GGA-PBE gives LaRh<sub>3</sub>B<sub>2</sub> [P6/mmm, #191] a unit cell volume (6 atoms) of 82.80 Å³.

GFN1-xTB (tight binding) predicts that Al<sub>5</sub>P<sub>4</sub>As [I-4, #82] has a unit cell volume of 428.6 Å³ and a number of atoms in the cell of 20.

r²SCAN predicts that PbPdTe<sub>2</sub>F<sub>2</sub> [R-3m, #166] has a unit cell volume (hexagonal axes) of 422.1 Å³ and a number of atoms in the cell of 18.

GGA-PBEsol gives cubic Laves phase NbCr<sub>2</sub> a unit cell volume of 324.5 Å³ and a number of atoms in the cell of 24.

GGA-PBEsol predicts that Sc5Mg3Rh2Cd2 [F-43m] has a unit cell volume of 1989 Å³ and a number of atoms in the cell of 96.

r²SCAN predicts that SiGeO<sub>4</sub> [Cc, #9] has a unit cell volume (24 atoms) of 372.4 Å³ and a volume per atom of 15.52 Å³.

PBE+D3(BJ) gives WReSe<sub>2</sub>Te<sub>2</sub> [P-6m2, #187] a unit cell volume of 133.6 Å³ and a number of atoms in the cell of 6.

RPBE gives NaNCO [R3m, #160] a unit cell volume (hexagonal axes) of 192.1 Å³ and a number of atoms in the cell of 12.